DFT results

DFT-HSE06 run on Bi₃AsTe₃(001) (space group P2₁/m), BiAsTe termination above Bi, from the bulk band edges finished: surface EA = 4.51 eV